Simulation summary

r2SCAN+rVV10 run on film of tetragonal Sn(100) on hexagonal Zr(10-11) finished: separation work = 3.08 J/m², shortest interatomic distance across the interface = 2.97 Å, contact potential across the interface = 0.252 eV
r2SCAN+rVV10 run on film of hexagonal VB2(10-11) on cubic TaN(100) finished: separation work = 2.71 J/m², shortest interatomic distance across the interface = 2.25 Å, contact potential across the interface = 1.64 eV
r2SCAN+rVV10 run on Pmmn Cu3Al(100) on F-43m CdTe(110) (remark: this method failed a lab check: work of separation) finished: separation work = 0.962 J/m²
r2SCAN+rVV10 run on film of triclinic HfZrO4(001) [baddeleyite (001)] on rhombohedral BaSiF6(10-10) finished: separation work = 0.674 J/m², shortest interatomic distance across the interface = 2.28 Å, interfacial dipole shift = 0.974 eV
r2SCAN+rVV10 run on Pm-3m Ti3AlN(100) on P63/mmc Dy(10-10) finished: separation work = 2.40 J/m², shortest interatomic distance across the interface = 2.80 Å, contact potential across the interface = 0.69 eV
r2SCAN+rVV10 run on film of cubic YPt3(100) on orthorhombic MgB4(101) (remark: this method failed a lab check: work of separation) finished: separation work = 3.31 J/m²
r2SCAN+rVV10 run on film of rhombohedral Bi2Te3(0001) on tetragonal MgF2(100) finished: separation work = 0.159 J/m², shortest interatomic distance across the interface = 3.21 Å, interfacial dipole shift = 0.0283 eV
r2SCAN+rVV10 run on film of orthorhombic Ca3GeO(121) on tetragonal AlGaAs2(100) [zincblende (110)] finished: separation work = 1.15 J/m², shortest interatomic distance across the interface = 2.51 Å, interfacial dipole shift = -1.86 eV
r2SCAN+rVV10 run on film of orthorhombic BaBr2(001) on rhombohedral GeSb2Te4(0001) finished: separation work = 0.242 J/m², shortest interatomic distance across the interface = 3.41 Å, interfacial dipole shift = 0.146 eV
r2SCAN+rVV10 run on film of cubic Ca(100) on cubic MgRh2O4(100) (remark: this method failed a lab check: work of separation) finished: separation work = 6.10 J/m²
r2SCAN+rVV10 run on R-3m NaTlO2(10-14) on Pnma Ca2Si(100) finished: separation work = 1.23 J/m², shortest interatomic distance across the interface = 2.17 Å, interfacial dipole shift = 1.28 eV
r2SCAN+rVV10 run on film of monoclinic Ni3Sn4(20-1) on trigonal PtS2(0001) (remark: this method failed a lab check: work of separation) finished: separation work = 0.797 J/m²
r2SCAN+rVV10 run on film of InSe(0001) [P-6m2] on cubic BAs(111)B finished: separation work = 0.24 J/m², shortest interatomic distance across the interface = 3.66 Å
r2SCAN+rVV10 run on Fd-3m PrMg2(111) on Fm-3m DyH2(111) finished: separation work = 1.56 J/m², shortest interatomic distance across the interface = 2.17 Å, contact potential across the interface = 0.33 eV
r2SCAN+rVV10 run on Ru(0001) in contact with MoO2(100) finished: ideal work of separation (W_sep) = 2.14 J/m², metal–substrate work of adhesion Wa (not exceeding 2σ_metal) = 2.14 J/m², contact angle θ = 110 deg, film–substrate separation = 1.92 Å